{"formula": "CuRh2Ge", "sg": "#225", "xc": "HSE06", "cell volume [Å³]": 207.6, "number of atoms in the cell": 16, "volume per atom [Å³]": 12.98}
{"formula": "AuMo2CO2", "sg": "P-6m2", "xc": "r2SCAN", "cell volume V [Å³]": 78.72, "number of atoms in the cell": 6}
{"formula": "Zr3Y4O12", "sg": "#2", "xc": "r2SCAN", "unit-cell volume (38 atoms) [Å³]": 500.1}
{"formula": "NiO2", "sg": "I4/m", "xc": "PET-MAD-S 1.6 (machine-learned potential)", "unit-cell volume (24 atoms) [Å³]": 248.0}
{"formula": "ZnGePAs", "sg": "#9", "xc": "HSE06", "unit cell volume [Å³]": 342.3, "number of atoms in the cell": 16}
{"formula": "Y2Cr2In", "sg": "Cmmm", "xc": "r2SCAN", "cell volume V [Å³]": 216.6, "number of formula units Z": 2}
{"formula": "Ag5NiCl12", "sg": "P-1", "xc": "r²SCAN+U", "unit cell volume [Å³]": 437.9, "number of atoms in the cell": 18, "volume per atom [Å³]": 24.33}
{"formula": "Al10Pd2La", "sg": "#69", "xc": "MS2", "volume of the unit cell (Z = 4) [Å³]": 889.2, "volume per atom [Å³]": 17.10}
{"formula": "delafossite LaCuO2", "sg": "R-3m", "xc": "SevenNet-l3i5 (machine-learned potential)", "volume of the unit cell (hexagonal axes, 12 atoms) [Å³]": 220.0}
{"formula": "MgTi2H6", "sg": "P-3m1", "xc": "PBE", "cell volume [Å³]": 67.86, "number of atoms in the cell": 9}
{"formula": "RuLuSr2O6", "sg": "#14", "xc": "HSE06", "cell volume V [Å³]": 265.8, "number of formula units Z": 2}
{"formula": "PbGeBr4", "sg": "#5", "xc": "SCAN+rVV10", "cell volume V [Å³]": 389.1, "number of formula units Z": 2, "volume per atom [Å³]": 32.43}
{"formula": "ZnNa2O2", "sg": "#14", "xc": "HSE06", "unit-cell volume [Å³]": 262.0, "number of atoms in the cell": 20}
{"formula": "MgSr2H6", "sg": "#164", "xc": "PBEsol+D3(BJ)", "volume of the unit cell (9 atoms) [Å³]": 102.0}
{"formula": "ScZrRuGa", "sg": "P4mm", "xc": "r2SCAN", "cell volume [Å³]": 71.16, "number of atoms in the cell": 4}
{"formula": "Pd3ScMg2", "sg": "#123", "xc": "rev-vdW-DF2", "cell volume [Å³]": 100.9, "number of formula units Z": 1}
{"formula": "Ta7Nb2", "sg": "P-3m1", "xc": "r2SCAN", "cell volume [Å³]": 162.5, "number of atoms in the cell": 9}
{"formula": "ordered CdSe0.5Te0.5", "sg": "#160", "xc": "Stillinger-Weber (force field)", "volume of the conventional unit cell (hexagonal axes) [Å³]": 368.8, "number of atoms in the cell": 12}
{"formula": "Pb2Ir", "sg": "#12", "xc": "PBEsol", "cell volume V (Z = 4) [Å³]": 274.1}
{"formula": "In5P4As", "sg": "I-4m2", "xc": "MACE-MPA-0+D3(BJ) (machine-learned potential)", "unit cell volume (20 atoms) [Å³]": 529.1, "volume per atom [Å³]": 26.46}
{"formula": "Li4SeO5", "sg": "C2/c", "xc": "r2SCAN", "conventional cell volume [Å³]": 382.9, "number of formula units Z": 4, "volume per atom [Å³]": 9.572}
{"formula": "Sn3Si4C2Ge5", "sg": "#160", "xc": "LDA", "volume of the conventional unit cell (hexagonal axes) [Å³]": 863.7, "number of atoms in the cell": 42}
{"formula": "W2Sc2BC2", "sg": "#1", "xc": "SevenNet-0 (machine-learned potential)", "unit cell volume [Å³]": 192.9, "number of formula units Z": 2, "volume per atom [Å³]": 13.78}
{"formula": "BiCaNa", "sg": "#216", "xc": "SCAN", "cell volume [Å³]": 417.4, "number of atoms in the cell": 12}